Co2 Mn1 Pt1 (space group Pmmm, orthorhombic); LDA (remark: not the ground state; doubtful: the cells may be in different spin or electronic states, so their differences needn't come from the stated change); magnetic moment: 0.55 μB/formula unit
Ag2 Ga3 Mg1 Na1 S8 Zn1 (space group P2, monoclinic); r2SCAN; net moment: 0.00 μB/formula unit
NaLa2TaO6 (space group P21/c); r2SCAN+rVV10; magnetic moment: 0.00 μB per formula unit
Li1 Rh1 (space group Pm3̄m, cubic); r2SCAN (remark: the magnetic order is undecided); total spin moment: 0.37 μB per formula unit
AuTaO4 (space group P-1); r2SCAN+U; total spin moment: 0.00 μB per formula unit
Ag6 O8 Te1 (space group R3̄, rhombohedral); r2SCAN; net moment: 0.00 μB/formula unit
Tm2BCN (space group I4mm); r2SCAN (remark: 4f moments left out); magnetic moment: 0.00 μB/formula unit
Al1 Ni2 O4 (space group Fd3̄m, cubic); r2SCAN (remark: the magnetic order is undecided); net moment: 3.00 μB/formula unit
Bi1 Ni1 O3 (space group P2₁2₁2₁, orthorhombic); r2SCAN+U; total spin moment: 0.00 μB/formula unit
Co1 Fe2 (space group Cmmm, orthorhombic); r2SCAN; net moment per formula unit: 7.30 μB
C1 Ta1 V2 (space group Cmcm, orthorhombic); r2SCAN; net magnetic moment: 0.00 μB per formula unit
monoclinic Cu₂SiS₃; r2SCAN; total magnetic moment: 0.00 μB per formula unit
C2 V1 W1 (space group P6₃/mmc, hexagonal); r2SCAN; net moment per formula unit: 0.00 μB
Cu1 Ta1 Zr1 (space group P4/nmm, tetragonal); r2SCAN; magnetic moment: 0.00 μB per formula unit
Cl6 Li3 Lu1 (space group C2, monoclinic); r2SCAN; total spin moment: 0.00 μB per formula unit
Br1 O1 Tb1 (space group R3̄m, rhombohedral); r2SCAN+rVV10 (remark: 4f moments left out); total magnetic moment per formula unit: 0.00 μB